rock-salt TiN in Fm-3m by SevenNet-l3i5 (machine-learned potential) → cell volume V (Z = 4) 76.82 Å³
CsCu3Te3 in Pm-3n by DFT-r2SCAN → cell volume V 386.1 Å³, number of formula units Z 2
LiCo7O8 in I4/mmm by r²SCAN+U → cell volume V (Z = 2) 303.0 Å³
W$_2$HgSe$_2$S$_2$ in P6$_3$/mmc by DFT-r2SCAN → cell volume V 300.7 Å³, number of atoms in the cell 14, volume per atom 21.48 Å³
ZrHf$_2$Mg in P4/mmm by DFT-r2SCAN → cell volume V (Z = 1) 90.12 Å³, volume per atom 22.53 Å³
CuReO4 in P-43m by r²SCAN+U+rVV10 → cell volume V (6 atoms) 79.56 Å³
In$_2$Sc$_3$N$_5$ in C2/m by DFT-r2SCAN → cell volume V (20 atoms) 237.6 Å³, volume per atom 11.88 Å³
W$_2$Cs$_3$Cl$_9$ in P-3m1 by r²SCAN+U+rVV10 → cell volume V 399.8 Å³, number of atoms in the cell 14, volume per atom 28.56 Å³
Pt$_4$Tm in Imma by DFT-r2SCAN → cell volume V (20 atoms) 334.6 Å³
MgAgBi in P4/nmm by DFT-HSE06 → cell volume V 142.2 Å³, number of atoms in the cell 6
Cu$_2$AgPt in Pmm2 by DFT-PBEsol → cell volume V (4 atoms) 54.78 Å³
NiUSb$_2$ in P4/nmm by DFT-PBEsol → cell volume V 164.2 Å³, number of formula units Z 2
TbNiGa in Pnma by DFT-r2SCAN → cell volume V (12 atoms) 213.2 Å³, volume per atom 17.77 Å³
Hg$_3$PoF$_6$ in P1 by optB86b-vdW → cell volume V (10 atoms) 201.2 Å³
wolframite-type magnesium molybdate in P2/c by DFT-r2SCAN → cell volume V 130.3 Å³, number of atoms in the cell 12
Mo2SBr2 in Cmcm by r²SCAN+rVV10 → cell volume V 1380 Å³, number of atoms in the cell 60, volume per atom 23.00 Å³
Na2HgSe2 in I4/mmm by PET-OMAD-S (machine-learned potential) → cell volume V (10 atoms) 291.4 Å³
tetragonal GeS2 in I-42d by PET-OMat-S (machine-learned potential) → cell volume V 306.8 Å³, number of formula units Z 4
NbSnPtS6 in P3m1 by DFT (LDA) → cell volume V 171.0 Å³, number of formula units Z 1
GaAlCa$_2$Sb$_2$O$_{10}$ in C2 by MACE-MPA-0 (machine-learned potential) → cell volume V 418.6 Å³, number of atoms in the cell 32
Mg2Zn3O5 in I4/mmm by MACE-MPA-0 (machine-learned potential) → cell volume V (20 atoms) 200.0 Å³
Ge$_2$Te$_2$S in Cmc2$_1$ by DFT-PBEsol → cell volume V (Z = 4) 495.9 Å³
GaZn$_2$La$_3$ in Cmmm by DFT-PBEsol → cell volume V 303.1 Å³, number of atoms in the cell 12
CsBC in P-6m2 by PET-OMAD-S (machine-learned potential) → cell volume V 43.43 Å³, number of atoms in the cell 3, volume per atom 14.48 Å³